LaAgO2 (space group R-3m)
functional: PBE+D3
volume of the unit cell (hexagonal axes): 236.0 Å³
number of atoms in the cell: 12

S₆SeTeZr₄ (space group P3m1)
functional: rev-vdW-DF2
volume of the unit cell: 283.3 Å³
number of atoms in the cell: 12